When Ga17O16(AsPO6)(AsO4)5 in P1 is calculated with r2SCANh, the unit cell volume (66 atoms) is 760.3 Å³.
When Cs3AgAuI5 in Cc is calculated with r2SCAN+rVV10, the unit cell volume (Z = 4) is 1679 Å³.
When CuSi3 in P-3m1 is calculated with r²SCAN, the unit-cell volume (Z = 8) is 568.3 Å³.
We ran r2SCAN+rVV10 on Rb2PbMgCl6 in Fm-3m and found that its conventional cell volume (Z = 4) is 1179 Å³.
When ordered Li0.5K1.5S in P-4m2 is calculated with AM05, the unit cell volume is 178.4 Å³ and the number of atoms in the cell is 6.
When Mg5Zn in Amm2 is calculated with BLYP, the cell volume V is 258.5 Å³, the number of atoms in the cell is 12 and the volume per atom is 21.54 Å³.
When La2BCl in R-3m is calculated with AM05, the volume of the conventional unit cell (hexagonal axes, 12 atoms) is 296.7 Å³.
We ran PET-MAD-S 1.6 (machine-learned potential) on TaTi3Si2Ge2 in Pmmm and found that its cell volume is 123.3 Å³ and its number of formula units Z is 1.